PBE0 gives C on Si's site next to a vacancy of Si in α-quartz SiO2 (space group P3221) (remark: C_Si–v_Si(-2) has rearranged away from the named sites; the host may rearrange around C_Si–v_Si(-2); C_Si–v_Si(-2) may not be converged; C_Si–v_Si can rearrange into a lower defect; the host may rearrange around v_Si(-2)) a complex binding energy (isolated defects minus complex) for (C$_\text{Si}$-V$_\text{Si}$)′′ from C$_\text{Si}^{×}$ + V$_\text{Si}$′′ of 1.24 eV.

HSE06 gives Y on Hf's site next to Zr on Hf's site in monoclinic HfO2 (space group P21/c) (remark: the host may rearrange around Y_Hf(+1)) a complex binding energy (isolated defects minus complex) for (Y$_\text{Hf}$-Zr$_\text{Hf}$)$^{•}$ from Y$_\text{Hf}^{•}$ + Zr$_\text{Hf}^{×}$ of -0.02 eV.

r2SCAN gives a lanthanum dopant on an aluminum site next to a vacancy on the oxygen sublattice in sapphire (aluminum(III) oxide) a complex binding energy (isolated defects minus complex) for (La$_\text{Al}$-V$_\text{O}$)$^{••}$ from La$_\text{Al}^{×}$ + V$_\text{O}^{••}$ of 2.73 eV, a complex binding energy (isolated defects minus complex) for (La$_\text{Al}$-V$_\text{O}$)$^{•}$ from La$_\text{Al}^{×}$ + V$_\text{O}^{•}$ of 1.99 eV, a complex binding energy (isolated defects minus complex) for (La$_\text{Al}$-V$_\text{O}$)$^{×}$ from La$_\text{Al}^{×}$ + V$_\text{O}^{×}$ of 1.29 eV, a complex binding energy (isolated defects minus complex) for (La$_\text{Al}$-V$_\text{O}$)′ from La$_\text{Al}^{×}$ + V$_\text{O}$′ of 2.27 eV and a complex binding energy (isolated defects minus complex) for (La$_\text{Al}$-V$_\text{O}$)′′ from La$_\text{Al}^{×}$ + V$_\text{O}$′′ of 2.29 eV.

HSE06 gives an aluminum dopant on a silicon site next to a phosphorus dopant on a silicon site in orthorhombic disilicon dinitride oxide (space group Cmc2$_{1}$, #36) (remark: some electrons of P_Si(-3) may be the host's own) a complex binding energy (isolated defects minus complex) for Fermi energy at the conduction band edge of -1.56 eV.

r2SCAN predicts that beryllium at a substitutional site next to a native carbon interstitial in cubic diamond (carbon) (remark: Be_C–C_i(0) has rearranged away from the named sites) has a complex binding energy (isolated defects minus complex) for (Be$_\text{C}$-C$_\text{i}$)$^{×}$ from Be$_\text{C}$′ + C$_\text{i}^{•}$ of 5.90 eV.

HSE06 gives a carbon dopant on a boron site next to antisite nitrogen on the boron sublattice in h-boron nitride a complex binding energy (isolated defects minus complex) for Fermi energy at mid-gap of -0.21 eV and a complex binding energy (isolated defects minus complex) for neutral pair from neutral constituents of 0.60 eV.

HSE06 gives a boron dopant on a carbon site next to an oxygen dopant on a carbon site in 4H-carborundum (space group P6$_{3}$mc, #186) a complex binding energy (isolated defects minus complex) for Fermi energy at the valence band edge of 0.40 eV, a complex binding energy (isolated defects minus complex) for Fermi energy at mid-gap of 1.09 eV, a complex binding energy (isolated defects minus complex) for Fermi energy at the conduction band edge of 0.45 eV and a complex binding energy (isolated defects minus complex) for neutral pair from neutral constituents of 2.47 eV.

HSE06 gives a gallium dopant on a zirconium site next to fluorine in an interstitial position in monoclinic zirconium(IV) oxide (remark: F_i can rearrange into a lower defect) a complex binding energy (isolated defects minus complex) for Fermi energy at mid-gap of 0.18 eV and a complex binding energy (isolated defects minus complex) for Fermi energy at the conduction band edge of 0.18 eV.

r2SCAN predicts that a phosphorus dopant on a silicon site next to a titanium dopant on a silicon site in β-trisilicon tetranitride (remark: some electrons of P_Si–Ti_Si(-5) may be the host's own; P_Si–Ti_Si(-5) may not be converged; some electrons of P_Si(-3) may be the host's own) has a complex binding energy (isolated defects minus complex) for (P$_\text{Si}$-Ti$_\text{Si}$)′′′′′ from P$_\text{Si}$′′′ + Ti$_\text{Si}$′′ of -0.81 eV.

HSE06 gives a hafnium dopant on a gallium site next to a hafnium dopant on a gallium site in beta-gallium sesquioxide a complex binding energy (isolated defects minus complex) for (Hf$_\text{Ga}$-Hf$_\text{Ga}$)$^{••}$ from Hf$_\text{Ga}^{•}$ + Hf$_\text{Ga}^{•}$ of -0.32 eV.

HSE06 predicts that a hafnium dopant on an aluminum site next to a vacancy on the oxygen sublattice in rhombohedral lanthanum aluminium oxide (space group R$\bar{3}$c, #167) has a complex binding energy (isolated defects minus complex) for Fermi energy at the valence band edge of -1.04 eV and a complex binding energy (isolated defects minus complex) for Fermi energy at mid-gap of -1.04 eV.

PBE0 predicts that La on Hf's site next to La on Hf's site in HfZrO4 (space group Pc) (an ordered alloy) (remark: the host may rearrange around La_Hf–La_Hf(+2); La_Hf–La_Hf can rearrange into a lower defect; the host may rearrange around La_Hf(+1)) has a complex binding energy (isolated defects minus complex) for (La$_\text{Hf}$-La$_\text{Hf}$)$^{••}$ from La$_\text{Hf}^{•}$ + La$_\text{Hf}^{•}$ of 0.41 eV.

r2SCAN gives a fluorine dopant on an oxygen site next to a lithium dopant on a magnesium site in magnesium monoxide a complex binding energy (isolated defects minus complex) for (F$_\text{O}$-Li$_\text{Mg}$)$^{×}$ from F$_\text{O}^{•}$ + Li$_\text{Mg}$′ of 0.78 eV.

HSE06 gives an arsenic dopant on a tellurium site next to a phosphorus dopant on a tellurium site in cadmium(II) telluride (remark: a lower state of As_Te–P_Te(+1) may be missing; the host may rearrange around P_Te(+1)) a complex binding energy (isolated defects minus complex) for (As$_\text{Te}$-P$_\text{Te}$)$^{•}$ from As$_\text{Te}^{×}$ + P$_\text{Te}^{•}$ of 0.90 eV.

HSE06 gives a selenium dopant on a phosphorus site next to a vacancy on the indium sublattice in indium monophosphide (remark: Se_P–v_In(+1) can rearrange into a lower defect; Se_P–v_In can rearrange into a lower defect; v_In(0) can rearrange into a lower defect; the host may rearrange around v_In(0); v_In can rearrange into a lower defect) a complex binding energy (isolated defects minus complex) for Fermi energy at the valence band edge of 0.45 eV.

r2SCAN predicts that the antimony–vacancy pair (E center) in elemental silicon has a complex binding energy (isolated defects minus complex) for (Sb$_\text{Si}$-V$_\text{Si}$)$^{•}$ from Sb$_\text{Si}^{•}$ + V$_\text{Si}^{×}$ of 1.00 eV and a complex binding energy (isolated defects minus complex) for (Sb$_\text{Si}$-V$_\text{Si}$)$^{×}$ from Sb$_\text{Si}^{•}$ + V$_\text{Si}$′ of 1.44 eV.

PBE0 gives a silicon dopant on a zinc site next to a vacancy on the oxygen sublattice in zinc monoxide a complex binding energy (isolated defects minus complex) for (Si$_\text{Zn}$-V$_\text{O}$)$^{••}$ from Si$_\text{Zn}^{••}$ + V$_\text{O}^{×}$ of -1.17 eV.

HSE06 predicts that F on S's site next to Nb on Mo's site in 2H-MoS2 (space group P63/mmc) has a complex binding energy (isolated defects minus complex) for (F$_\text{S}$-Nb$_\text{Mo}$)$^{×}$ from F$_\text{S}^{•}$ + Nb$_\text{Mo}$′ of 0.86 eV and a complex binding energy (isolated defects minus complex) for (F$_\text{S}$-Nb$_\text{Mo}$)′ from F$_\text{S}^{×}$ + Nb$_\text{Mo}$′ of 0.36 eV.

HSE06 gives C on Si's site next to interstitial H in zinc-blende SiGe (space group F-43m) (an ordered alloy) (remark: C_Si–H_i(-1) can rearrange into a lower defect; C_Si–H_i can rearrange into a lower defect; C_Si(0) can rearrange into a lower defect) a complex binding energy (isolated defects minus complex) for (C$_\text{Si}$-H$_\text{i}$)′ from C$_\text{Si}^{×}$ + H$_\text{i}$′ of 0.82 eV.

HSE06 gives a carbon dopant on a nitrogen site next to a hafnium dopant on an aluminum site in aluminium nitride a complex binding energy (isolated defects minus complex) for Fermi energy at mid-gap of 0.96 eV, a complex binding energy (isolated defects minus complex) for Fermi energy at the conduction band edge of 0.16 eV and a complex binding energy (isolated defects minus complex) for neutral pair from neutral constituents of 4.21 eV.

HSE06 predicts that an aluminum dopant on a gallium site next to a nitrogen dopant on an oxygen site in monoclinic indium gallium zinc oxide (space group P2/m, #10) (ordered mixed crystal) has a complex binding energy (isolated defects minus complex) for (Al$_\text{Ga}$-N$_\text{O}$)$^{×}$ from Al$_\text{Ga}^{×}$ + N$_\text{O}^{×}$ of -0.14 eV and a complex binding energy (isolated defects minus complex) for (Al$_\text{Ga}$-N$_\text{O}$)′ from Al$_\text{Ga}^{×}$ + N$_\text{O}$′ of -0.26 eV.

r2SCAN predicts that a magnesium dopant on a titanium site next to a magnesium dopant on a titanium site in rutile titanium(IV) oxide (remark: sensitive to the host's soft mode; Mg_Ti–Mg_Ti(-4) may not be converged) has a complex binding energy (isolated defects minus complex) for (Mg$_\text{Ti}$-Mg$_\text{Ti}$)′′′′ from Mg$_\text{Ti}$′′ + Mg$_\text{Ti}$′′ of -0.11 eV.

HSE06 predicts that a beryllium dopant on an aluminum site next to a vacancy on the aluminum sublattice in aluminium arsenide (remark: Be_Al–v_Al can rearrange into a lower defect; v_Al can rearrange into a lower defect) has a complex binding energy (isolated defects minus complex) for Fermi energy at mid-gap of -0.17 eV and a complex binding energy (isolated defects minus complex) for Fermi energy at the conduction band edge of -1.12 eV.

HSE06 predicts that a calcium dopant on an yttrium site next to a vacancy on the yttrium sublattice in cubic yttrium sesquioxide (space group Ia$\bar{3}$, #206) (remark: Ca_Y–v_Y(-4) may not be converged) has a complex binding energy (isolated defects minus complex) for (Ca$_\text{Y}$-V$_\text{Y}$)′′′′ from Ca$_\text{Y}$′ + V$_\text{Y}$′′′ of -0.94 eV.

r2SCAN gives an aluminum dopant on a silicon site next to a boron dopant on a silicon site in tetragonal hafnium(IV) silicate (space group I4$_{1}$/amd, #141) (remark: the host may rearrange around Al_Si–B_Si(+1); Al_Si–B_Si can rearrange into a lower defect) a complex binding energy (isolated defects minus complex) for (Al$_\text{Si}$-B$_\text{Si}$)$^{•}$ from Al$_\text{Si}^{×}$ + B$_\text{Si}^{•}$ of 0.04 eV.

PBE0 gives a fluorine dopant on an oxygen site next to a native oxygen interstitial in hexagonal lanthanum sesquioxide (remark: the host may rearrange around F_O–O_i(+1)) a complex binding energy (isolated defects minus complex) for (F$_\text{O}$-O$_\text{i}$)$^{•}$ from F$_\text{O}^{•}$ + O$_\text{i}^{×}$ of -0.06 eV.

HSE06 predicts that a boron dopant on a gallium site next to a boron dopant on a gallium site in gallium mononitride has a complex binding energy (isolated defects minus complex) for (B$_\text{Ga}$-B$_\text{Ga}$)$^{•}$ from B$_\text{Ga}^{×}$ + B$_\text{Ga}^{•}$ of 0.61 eV and a complex binding energy (isolated defects minus complex) for (B$_\text{Ga}$-B$_\text{Ga}$)$^{×}$ from B$_\text{Ga}^{×}$ + B$_\text{Ga}^{×}$ of -0.26 eV.

PBE0 predicts that a hafnium dopant on a germanium site next to hydrogen in an interstitial position in hexagonal germanium(IV) oxide has a complex binding energy (isolated defects minus complex) for (Hf$_\text{Ge}$-H$_\text{i}$)$^{•}$ from Hf$_\text{Ge}^{×}$ + H$_\text{i}^{•}$ of 0.26 eV.